Simulation summary

We ran DFT-HSE06 on Ag$_2$CuLi$_3$ in Amm2 and found that its unit cell volume (12 atoms) is 188.5 Å³.

When PbGeO2 in Cm is calculated with DFT (LDA), the unit cell volume (16 atoms) is 258.0 Å³.

We ran PET-OMAD-S (machine-learned potential) on Sc2AlC2 in I4/mmm and found that its unit cell volume (Z = 2) is 135.2 Å³.

We ran MACE-MPA-0 (machine-learned potential) on NiAs-type ILa and found that its unit cell volume (Z = 2) is 133.6 Å³.

When Cl$_2$SeTl$_4$ in Cc is calculated with r2SCAN+rVV10, the unit cell volume (Z = 4) is 843.9 Å³.

When NiAs-type PtSn in P6$_3$/mmc is calculated with DFT-r2SCAN, the unit cell volume is 81.24 Å³ and the number of formula units Z is 2.

When BeNbSi in P4/nmm is calculated with DFT-PBE, the unit cell volume (Z = 2) is 78.96 Å³.

When BiO$_9$Ta$_3$ in P2$_1$/m is calculated with DFT-HSE06, the unit cell volume is 337.5 Å³ and the number of atoms in the cell is 26.

We ran DFT-r2SCAN on Al$_2$OTi$_6$ in P$\bar{3}$m1 and found that its unit cell volume (Z = 1) is 135.5 Å³ and its volume per atom is 15.05 Å³.

When antifluorite Mg2Ge in Fm-3m is calculated with DFT-PBE, the unit cell volume is 264.6 Å³, the number of atoms in the cell is 12 and the volume per atom is 22.05 Å³.

When IrNi$_2$PdSi$_4$ in Pm is calculated with PET-OMat-S (machine-learned potential), the unit cell volume (Z = 1) is 108.5 Å³.

We ran DFT-r2SCAN on Se$_3$TeZn$_4$ in I$\bar{4}$2m and found that its unit cell volume is 382.5 Å³ and its number of atoms in the cell is 16.

When MnS in P6$_3$mc is calculated with DFT-PBEsol (remark: not the ground state), the unit cell volume is 84.97 Å³, the number of atoms in the cell is 4 and the volume per atom is 21.24 Å³.

We ran HSE06+D3 on AlWO5 in P-1 and found that its unit cell volume (14 atoms) is 153.7 Å³.

We ran DFT-HSE06 on 2H-CuO$_2$Y in P6$_3$/mmc and found that its unit cell volume is 122.6 Å³ and its number of formula units Z is 2.

We ran PW91 on InBP2 in R3m and found that its unit cell volume (hexagonal axes, 12 atoms) is 226.7 Å³.